Computed values

1. Ca2LaAu3 (No. 65): r2SCAN bare Drude plasma energy 4.96 eV, minimum unscreened plasma energy over polarizations 4.16 eV, lowest plasmon frequency 2.72 eV, extent of the optically clear region above the plasmon energy 0.00 eV, −ε_1/ε_2 at 633 nm 1.0, solar-weighted absorptance of an optically thick sample 33 %
2. GeIn4STe6 (No. 164): r²SCAN+rVV10 ΔE_f -0.33 eV per atom
3. Fe6CoAl (P4/mmm): r2SCAN mass per unit volume 7.37 g/cm^3, E_hull (compound itself excluded from the hull) 23 meV per atom, cohesive energy 4.68 eV per atom, DOS(E_F) 0.39 per eV per atom
4. Y2W2O7 (No. 12): r²SCAN+U shifted to the HSE06 gap n(589 nm) for E ⊥ bc 2.05, refractive index n_b at 589 nm 2.17, n (E ∥ c, λ = 589 nm) 2.34
5. YHgO6I (No. 149): MACE-MPA-0 (machine-learned potential) lowest zone-center optical phonon frequency (negative if imaginary) 30.18 1/cm
6. Y8C3NSe3 (No. 166): r2SCAN L* 62, CIELAB a* -3, b* value 6, CIE 1976 a,b chroma 7
7. La2YTe4 (No. 122): r²SCAN+rVV10 DOS at the Fermi level (SOC included) 0.80 per eV per atom
8. ZrMn4Al8 (I4/mmm): r2SCAN (remark: metallic, and in good metals electrons carry most of the heat) bulk-to-shear modulus ratio 1.36, longitudinal acoustic velocity 6.98 km/s, shear-wave speed c_s 4.26 km/s, mean acoustic wave velocity 4.70 km/s, Debye temperature (Θ_D) 568 K, minimal lattice thermal conductivity (k_min) 1.4 W/(m·K)